{"compound": "Y3Pd2Al", "space_group": "P4/mmm", "method": "r2SCAN meta-GGA", "elastic constant (C11) [GPa]": 126, "elastic constant (C12) [GPa]": 57.3, "elastic constant (C13) [GPa]": 67.9, "elastic constant (C33) [GPa]": 103, "elastic constant (C44) [GPa]": 36.1, "elastic constant (C66) [GPa]": 43.4}
{"compound": "Ge/Si0.125Ge0.84375Sn0.03125 on Ge(001)", "method": "HSE06+SOC", "electron barrier from the first layer into the second [eV]": 0.017, "hole barrier from the first layer into the second [eV]": 0.051, "theoretical first layer's gap [eV]": 0.716, "theoretical second layer's gap [eV]": 0.783}
{"compound": "BaAgSb(11-20) on top of RuAs2(101)", "method": "r2SCAN+rVV10", "work of separation [J/m²]": 1.66, "shortest distance across [Å]": 2.53, "interface dipole [eV]": -1.50}
{"compound": "ScAs(100) on top of LuRh2(100)", "method": "r2SCAN+rVV10", "work of separation [J/m²]": 2.60, "shortest distance across [Å]": 2.55, "contact potential [eV]": -0.06}
{"compound": "NaAs", "space_group": "P21/c", "method": "r2SCAN+SOC", "valence spin splitting [meV]": 0.00, "valence spin splitting coefficient α [eV Å]": 0.00, "conduction spin splitting [meV]": 0.00, "conduction spin splitting coefficient α [eV Å]": 0.00}
{"compound": "Cu2AuSn4", "space_group": "R-3m", "method": "r2SCAN meta-GGA", "reflectance (450 nm) [%]": 77, "reflectance (550 nm) [%]": 79, "reflectance (633 nm) [%]": 76, "reflectance (650 nm) [%]": 76}
{"compound": "MgScPtAu", "space_group": "F-43m", "method": "PET-OMAD-S (machine-learned potential)", "volume [Å³/atom]": 17.1}
{"compound": "Sr2Ti2Sb2OF2", "space_group": "I4/mmm", "system": "(103) surface", "method": "RPBE", "adsorption energy of C by RPBE [eV]": 2.19}